First-principles data

When Mn$_{8}$Cr (I4/mmm) is calculated with PBEsol+DMFT, the electronic heat capacity coefficient γ is 100.35 mJ/(mol K²).

When TiCr$_{2}$AlC$_{2}$ (P6$_{3}$/mmc) (-2% axial strain in the [0001] direction) is calculated with PBEsol+DMFT, the electronic heat capacity coefficient γ is 17.130 mJ/(mol K²).